Calculated properties

Q: What does HSE06 with spin-orbit coupling give for RbCuH₂ (space group C2/c)?
A: The excess of the least direct gap over the band gap by HSE06 with spin-orbit coupling is 0.18 eV and the narrowing of HSE06's band gap by spin-orbit coupling is 0.00 eV.

Q: What does HSE06 with spin-orbit coupling give for Li2SeI6 (space group C2/m)?
A: The excess of the least direct gap over the band gap by HSE06 with spin-orbit coupling is 0.00 eV and the narrowing of HSE06's band gap by spin-orbit coupling is 0.18 eV.